First-principles data

| crystal | symmetry | system | method | remark | theoretical band-gap energy [eV] | expt. |
|---|---|---|---|---|---|---|
| TiSi<sub>4</sub>C<sub>5</sub> | Cm | - | DFT (LDA) | - | 0.00 | - |
| 1T-HfSe<sub>2</sub> | - | strained +2.25% in shear between [11-20] and [1-100] | ωB97X | - | 5.21 | unstrained HfSe2 (P-3m1): band gap = 1.13 eV |
| SrRu<sub>2</sub>S<sub>4</sub>O<sub>2</sub> | C2 | biaxial ε<sub>∥</sub> = +2%, (001) plane | DFT-PBEsol | - | 0.00 | - |
| Na<sub>4</sub>SrTe<sub>2</sub>F<sub>2</sub> | P4/mmm | at p = 4 GPa | rev-vdW-DF2 | doubtful: the gap is so narrow that the bands may be crossed or inverted | 0.04 | - |